Simulation summary

Y2MgGa (space group P4/mmm) was studied in r2SCAN, where its mean interband ε2 from 800 to 2500 nm equals 32.

NbInSb (space group Fddd) was studied in r2SCAN, where its mean interband ε2 from 800 to 2500 nm equals 25.

LaPt₂P₂ (space group No. 139) was studied in r2SCAN, where its mean interband ε2 from 800 to 2500 nm equals 22.

Within r2SCAN, ZrCrAl5 (space group P4/mmm) is found to have a mean interband ε2 from 800 to 2500 nm of 20.

ZrAs (space group R3m) was studied in r2SCAN, where its mean interband ε2 from 800 to 2500 nm equals 37.

Y₂Sc₂CSb₂ (space group No. 139) was studied in r2SCAN, where its mean interband ε2 from 800 to 2500 nm equals 17.

Within r2SCAN, ScTiAs₂ (space group No. 166) is found to have a mean interband ε2 from 800 to 2500 nm of 16.

LaNi3GaB (space group P6/mmm) was studied in r2SCAN, where its mean interband ε2 from 800 to 2500 nm equals 25.

Within r2SCAN, HfRhPd2 (space group P4/mmm) is found to have a mean interband ε2 from 800 to 2500 nm of 17.

Within r2SCAN, MgPdAu (space group No. 194) is found to have a mean interband ε2 from 800 to 2500 nm of 19.

CaIr₂AlSi (space group No. 129) was studied in r2SCAN, where its mean interband ε2 from 800 to 2500 nm equals 32.

Within r2SCAN, Ta4ZnSi (space group I422) is found to have a mean interband ε2 from 800 to 2500 nm of 29.